Q: What does DFT-r2SCAN give for Zr2FeRh (P4/mmm)?
A: The Zr 4d partial density of states at the Fermi level per eV per Zr atom is 0.60, the Fe 3d partial density of states at the Fermi level per eV per Fe atom is 0.46 and the Rh 4d partial density of states at the Fermi level per eV per Rh atom is 0.39.

Task: estimate the DFT-r2SCAN result for BaLa2MgCo (P4/mmm).
Answer: Ba 5d partial density of states at the Fermi level per eV per Ba atom 0.95, La 5d partial density of states at the Fermi level per eV per La atom 0.76, La 4f partial density of states at the Fermi level per eV per La atom 0.070 and Co 3d partial density of states at the Fermi level per eV per Co atom 0.50

Task: estimate the DFT-r2SCAN result for Ba2Pd4In5 (Fmmm).
Answer: Ba 5d partial density of states at the Fermi level per eV per Ba atom 0.52, Pd 4d partial density of states at the Fermi level per eV per Pd atom 0.21, In 5s partial density of states at the Fermi level per eV per In atom 0.058 and In 5p partial density of states at the Fermi level per eV per In atom 0.56

Q: What does DFT-r2SCAN give for ZrRh2Cu (P4/mmm)?
A: The Zr 4d partial density of states at the Fermi level per eV per Zr atom is 0.36, the Rh 4d partial density of states at the Fermi level per eV per Rh atom is 0.89 and the Cu 3d partial density of states at the Fermi level per eV per Cu atom is 0.31.

Task: estimate the DFT-r2SCAN result for LaCuGeF (P4/nmm).
Answer: La 5d partial density of states at the Fermi level per eV per La atom 0.42, La 4f partial density of states at the Fermi level per eV per La atom 0.12, Cu 3d partial density of states at the Fermi level per eV per Cu atom 0.19, Ge 4s partial density of states at the Fermi level per eV per Ge atom 0.009, Ge 4p partial density of states at the Fermi level per eV per Ge atom 0.59 and F 2p partial density of states at the Fermi level per eV per F atom 0.018

Task: estimate the r2SCAN+rVV10 result for LaYSb2 (R-3m).
Answer: La 5d partial density of states at the Fermi level per eV per La atom 0.11, La 4f partial density of states at the Fermi level per eV per La atom 0.027, Y 4d partial density of states at the Fermi level per eV per Y atom 0.094, Sb 5s partial density of states at the Fermi level per eV per Sb atom 0.00 and Sb 5p partial density of states at the Fermi level per eV per Sb atom 0.081

Q: What does r2SCAN+rVV10 give for Ba4Sb3 (I-43d)?
A: The Ba 5d partial density of states at the Fermi level per eV per Ba atom is 0.37, the Sb 5s partial density of states at the Fermi level per eV per Sb atom is 0.011 and the Sb 5p partial density of states at the Fermi level per eV per Sb atom is 1.95.

Q: What does DFT-r2SCAN give for Zr2O (P312)?
A: The Zr 4d partial density of states at the Fermi level per eV per Zr atom is 0.51 and the O 2p partial density of states at the Fermi level per eV per O atom is 0.045.

Task: estimate the DFT-r2SCAN result for MnPt6Al (P4/mmm).
Answer: Mn 3d partial density of states at the Fermi level per eV per Mn atom 0.26, Pt 5d partial density of states at the Fermi level per eV per Pt atom 0.84 and Al 3p partial density of states at the Fermi level per eV per Al atom 0.12

Task: estimate the DFT-r2SCAN result for NiAuSn2 (P-3m1).
Answer: Ni 3d partial density of states at the Fermi level per eV per Ni atom 0.67, Au 5d partial density of states at the Fermi level per eV per Au atom 0.15, Sn 5s partial density of states at the Fermi level per eV per Sn atom 0.067 and Sn 5p partial density of states at the Fermi level per eV per Sn atom 0.40

Q: What does DFT-r2SCAN give for La2Cu3Ge (Fmmm)?
A: The La 5d partial density of states at the Fermi level per eV per La atom is 0.98, the La 4f partial density of states at the Fermi level per eV per La atom is 0.091, the Cu 3d partial density of states at the Fermi level per eV per Cu atom is 0.11, the Ge 4s partial density of states at the Fermi level per eV per Ge atom is 0.023 and the Ge 4p partial density of states at the Fermi level per eV per Ge atom is 0.51.

Task: estimate the DFT-r2SCAN result for TiRuIrPt (Pmmm).
Answer: Ti 3d partial density of states at the Fermi level per eV per Ti atom 0.50, Ru 4d partial density of states at the Fermi level per eV per Ru atom 1.26, Ir 5d partial density of states at the Fermi level per eV per Ir atom 0.59 and Pt 5d partial density of states at the Fermi level per eV per Pt atom 0.29

Q: What does DFT-r2SCAN give for TiAg2 (P6/mmm)?
A: The Ti 3d partial density of states at the Fermi level per eV per Ti atom is 1.71 and the Ag 4d partial density of states at the Fermi level per eV per Ag atom is 0.060.

Q: What does DFT-r2SCAN give for YRhPdGe2 (P4/nmm)?
A: The Y 4d partial density of states at the Fermi level per eV per Y atom is 0.60, the Rh 4d partial density of states at the Fermi level per eV per Rh atom is 0.30, the Pd 4d partial density of states at the Fermi level per eV per Pd atom is 0.18, the Ge 4s partial density of states at the Fermi level per eV per Ge atom is 0.055 and the Ge 4p partial density of states at the Fermi level per eV per Ge atom is 0.26.

Q: What does DFT-r2SCAN give for MgTiRhPt (F-43m)?
A: The Ti 3d partial density of states at the Fermi level per eV per Ti atom is 0.95, the Rh 4d partial density of states at the Fermi level per eV per Rh atom is 0.98 and the Pt 5d partial density of states at the Fermi level per eV per Pt atom is 0.43.

Q: What does DFT-r2SCAN give for Ca2YAu2 (P4/mbm)?
A: The Ca 3d partial density of states at the Fermi level per eV per Ca atom is 0.35, the Y 4d partial density of states at the Fermi level per eV per Y atom is 1.08 and the Au 5d partial density of states at the Fermi level per eV per Au atom is 0.044.

Q: What does DFT-r2SCAN give for BaRh3 (R-3m)?
A: The Ba 5d partial density of states at the Fermi level per eV per Ba atom is 0.24 and the Rh 4d partial density of states at the Fermi level per eV per Rh atom is 1.18.

Task: estimate the DFT-r2SCAN result for Y2ScNi9 (R-3m).
Answer: Y 4d partial density of states at the Fermi level per eV per Y atom 0.41, Sc 3d partial density of states at the Fermi level per eV per Sc atom 0.52 and Ni 3d partial density of states at the Fermi level per eV per Ni atom 0.63

Task: estimate the DFT-r2SCAN result for Ba3LaSb2O9 (P-3m1).
Answer: Ba 5d partial density of states at the Fermi level per eV per Ba atom 0.004, La 5d partial density of states at the Fermi level per eV per La atom 0.058, La 4f partial density of states at the Fermi level per eV per La atom 0.021, Sb 5s partial density of states at the Fermi level per eV per Sb atom 0.23, Sb 5p partial density of states at the Fermi level per eV per Sb atom 0.072 and O 2p partial density of states at the Fermi level per eV per O atom 0.058

Q: What does DFT-r2SCAN give for Pt12ZnSn3 (P4/mmm)?
A: The Pt 5d partial density of states at the Fermi level per eV per Pt atom is 0.59, the Zn 3d partial density of states at the Fermi level per eV per Zn atom is 0.004, the Sn 5s partial density of states at the Fermi level per eV per Sn atom is 0.017 and the Sn 5p partial density of states at the Fermi level per eV per Sn atom is 0.028.

Task: estimate the DFT-r2SCAN result for Hf2ZrNiPd3As4 (Pm).
Answer: Hf 5d partial density of states at the Fermi level per eV per Hf atom 0.11, Zr 4d partial density of states at the Fermi level per eV per Zr atom 0.18, Ni 3d partial density of states at the Fermi level per eV per Ni atom 0.14, Pd 4d partial density of states at the Fermi level per eV per Pd atom 0.053, As 4s partial density of states at the Fermi level per eV per As atom 0.003 and As 4p partial density of states at the Fermi level per eV per As atom 0.058

Task: estimate the DFT-r2SCAN result for Ru2Ir (C2/m).
Answer: Ru 4d partial density of states at the Fermi level per eV per Ru atom 0.77 and Ir 5d partial density of states at the Fermi level per eV per Ir atom 0.66

Q: What does r2SCAN+rVV10 give for RhIn6Sb2 (P-62m)?
A: The Rh 4d partial density of states at the Fermi level per eV per Rh atom is 0.42, the In 5s partial density of states at the Fermi level per eV per In atom is 0.14, the In 5p partial density of states at the Fermi level per eV per In atom is 0.18, the Sb 5s partial density of states at the Fermi level per eV per Sb atom is 0.070 and the Sb 5p partial density of states at the Fermi level per eV per Sb atom is 0.27.

Q: What does DFT-r2SCAN give for Zr2CoIr2CuAl2 (P-4m2)?
A: The Zr 4d partial density of states at the Fermi level per eV per Zr atom is 0.60, the Co 3d partial density of states at the Fermi level per eV per Co atom is 0.40, the Ir 5d partial density of states at the Fermi level per eV per Ir atom is 0.40, the Cu 3d partial density of states at the Fermi level per eV per Cu atom is 0.22 and the Al 3p partial density of states at the Fermi level per eV per Al atom is 0.37.